| Compound | Space group | Functional | Result |
|---|---|---|---|
| A-type Y2O3 | - | LDA | cell volume V (5 atoms) 64.52 Å³ |
| AgF3 | Pnma | r2SCAN | volume of the unit cell 248.3 Å³; number of formula units Z 4; volume per atom 15.52 Å³ |
| CrSi | P213 | PBE | unit cell volume (Z = 4) 96.89 Å³ |
| Ti5Ca6GeO18 | P21/c | r2SCAN | unit cell volume 660.6 Å³; number of atoms in the cell 60; volume per atom 11.01 Å³ |